RaSr2F6 [No. 139] by PET-MAD-S 1.6+D3(BJ) (machine-learned potential) -> cell volume V (Z = 2) 320.8 Å³
Ga2Al4As2PSb3 [No. 6] by r2SCAN+D3(BJ) -> volume of the unit cell 301.9 Å³, number of formula units Z 1
SrPd2SiSb [No. 107] by PBEsol -> unit cell volume (Z = 2) 203.9 Å³
RbNaSn2Cl6 [No. 146] by PET-MAD-S 1.6 (machine-learned potential) -> conventional cell volume (hexagonal axes) 983.4 Å³, number of formula units Z 3, volume per atom 32.78 Å³
CuCo2Ni [No. 119] by r2SCAN -> unit-cell volume 87.35 Å³, number of atoms in the cell 8
NiB [Pnma] by PET-OMat-S (machine-learned potential) -> cell volume V 64.36 Å³, number of formula units Z 4
Cr7Ge [P4/nmm] by r2SCAN -> cell volume V (Z = 10) 1046 Å³, volume per atom 13.07 Å³
RbICl6 [No. 166] by r2SCAN -> unit cell volume (hexagonal axes, Z = 3) 740.7 Å³, volume per atom 30.86 Å³
BAlN2 [No. 156] by SevenNet-0 (machine-learned potential) -> unit cell volume (4 atoms) 33.00 Å³, volume per atom 8.249 Å³
ZnN [No. 216] by HSE06 -> volume of the conventional unit cell (8 atoms) 94.54 Å³
TiAuIn2 [No. 123] by LDA -> volume of the unit cell (Z = 1) 72.75 Å³, volume per atom 18.19 Å³
In2Al2AsBi3 [No. 156] by r2SCAN -> cell volume V 261.9 Å³, number of formula units Z 1, volume per atom 32.74 Å³